{"formula": "α-FeP4", "sg": "P21/c", "xc": "r2SCAN", "Fe root mean square displacement (1D RMSD) at 0 K [Å]": 0.034, "P root mean square displacement (1D RMSD) at 0 K [Å]": 0.042}
{"formula": "cubic Zn4Te3Se", "sg": "P-43m", "xc": "r2SCAN+rVV10", "Zn root mean square displacement (1D RMSD) at 0 K [Å]": 0.049, "Te root mean square displacement (1D RMSD) at 0 K [Å]": 0.039, "Se root mean square displacement (1D RMSD) at 0 K [Å]": 0.043}
{"formula": "hexagonal Cs5CdNi4F15", "sg": "P6_3/mmc", "xc": "r2SCAN+U", "Cs root mean square displacement (1D RMSD) at 0 K [Å]": 0.045, "Cd root mean square displacement (1D RMSD) at 0 K [Å]": 0.037, "Ni root mean square displacement (1D RMSD) at 0 K [Å]": 0.042, "F root mean square displacement (1D RMSD) at 0 K [Å]": 0.066}
{"formula": "orthorhombic Al2GeO4", "sg": "Ama2", "xc": "r2SCAN", "Al root mean square displacement (1D RMSD) at 0 K [Å]": 0.045, "Ge root mean square displacement (1D RMSD) at 0 K [Å]": 0.041, "O root mean square displacement (1D RMSD) at 0 K [Å]": 0.059}